First-principles data

CdHgTe2 [P3m1] by DFT (PBEsol) => unit cell volume 138.4 Å³, number of formula units Z 1, volume per atom 34.60 Å³
Pd1 Te1 [Fm-3m] by r2SCAN meta-GGA => volume of the conventional unit cell (Z = 4) 172.9 Å³
MoNi7 [Amm2] by r2SCAN+rVV10 => unit-cell volume 174.4 Å³, number of atoms in the cell 16
Cd1 Mg1 O4 Zn2 [P3m1] by DFT (PBE) => unit cell volume 214.7 Å³, number of formula units Z 2, volume per atom 13.42 Å³
Mg2CdZnSe3S [Cm] by DFT (PBEsol) => cell volume V 396.4 Å³, number of formula units Z 2
normal spinel CoGa<sub>2</sub>O<sub>4</sub> by r2SCAN meta-GGA => unit cell volume (56 atoms) 580.2 Å³
Co1 Ni1 Si2 [P4/mmm] by DFT-LDA => volume of the conventional unit cell 41.46 Å³, number of formula units Z 1
C3 Cd2 Hf2 N8 [R-3m] by r2SCAN meta-GGA => volume of the conventional unit cell (hexagonal axes) 572.4 Å³, number of formula units Z 3
Ga1 Li1 Ni1 [P-62m] by DFT-LDA => unit cell volume (Z = 3) 106.4 Å³, volume per atom 11.82 Å³
Al2 O15 Ti7 [C2/m] by r2SCAN meta-GGA => unit-cell volume 500.6 Å³, number of formula units Z 2
Al4 C1 N2 O1 [I-42m] by DFT (PBEsol) => volume of the conventional unit cell 173.7 Å³, number of atoms in the cell 16, volume per atom 10.86 Å³
ZrRuCu2 [P4/mmm] by PET-OMat-S (machine-learned potential) => volume of the unit cell (4 atoms) 58.60 Å³
Al3 B1 N4 [P-43m] by rev-vdW-DF2 => unit cell volume (8 atoms) 74.77 Å³
VWO5 [Amm2] by DFT-LDA => unit cell volume 169.2 Å³, number of atoms in the cell 14
Ag4 Br5 Na1 [I4/mmm] by DFT (PBEsol) => unit cell volume 465.8 Å³, number of atoms in the cell 20
Zn2PI [Pna21] by r2SCAN+rVV10 => unit cell volume (16 atoms) 405.4 Å³
In3AlSb4 [Pmm2] by PET-OMat-S (machine-learned potential) => conventional cell volume (8 atoms) 278.7 Å³
BaLa2In2Se7 [Pbam] by r2SCAN+rVV10 => cell volume 661.4 Å³, number of atoms in the cell 24
alpha-Si<sub>3</sub>N<sub>4</sub> [P31c] by DFT (PBE) => unit cell volume 298.9 Å³, number of formula units Z 4, volume per atom 10.68 Å³
Cd1 Cl3 Rb1 [Pnma] by r2SCAN+rVV10 => conventional cell volume (Z = 4) 544.8 Å³, volume per atom 27.24 Å³
Br6 Li2 Te1 [R-3] by DFT-LDA => cell volume (hexagonal axes, Z = 3) 654.5 Å³
K4ZnSb2 [R-3m] by SCAN+rVV10 => unit-cell volume (hexagonal axes) 875.9 Å³, number of atoms in the cell 21
rock-salt SrO [Fm-3m] by DFT (PBEsol) => volume of the unit cell 134.5 Å³, number of atoms in the cell 8
Pd5Zn [R32] by r2SCAN meta-GGA => cell volume (hexagonal axes) 264.8 Å³, number of atoms in the cell 18
C4 Ge2 Pb3 Sn3 [Cm] by PET-MAD-S 1.6 (machine-learned potential) => unit cell volume (Z = 2) 503.4 Å³
C1 O1 Rb1 [Fmmm] by DFT (PBEsol) => unit cell volume 432.9 Å³, number of atoms in the cell 24
Li8SnSi [I41/a] by r2SCAN meta-GGA => volume of the unit cell (40 atoms) 672.8 Å³, volume per atom 16.82 Å³
Hg4 Mg1 Te5 [R3m] by MS1 => cell volume (hexagonal axes, 30 atoms) 1036 Å³
AgInTe<sub>2</sub> chalcopyrite by HSE06+D3 => unit cell volume 517.1 Å³, number of formula units Z 4, volume per atom 32.32 Å³
Cu4 Ga1 In1 Sc1 Ti1 [P4/mmm] by PET-OMat-S (machine-learned potential) => cell volume V (8 atoms) 127.0 Å³, volume per atom 15.87 Å³
C2 Nb1 W1 [P-6m2] by r2SCAN meta-GGA => unit cell volume 50.61 Å³, number of formula units Z 1
Al1 Ga1 P2 [P3m1] by PBEsol+D3 => unit-cell volume 81.42 Å³, number of formula units Z 1